BaCo2F6 in P-31m was studied in PBEsol, where its net magnetic moment equals 6.00 μB per formula unit.
Within r2SCAN, BaSbO3 in C2/c is found to have a total spin moment per formula unit of 0.00 μB.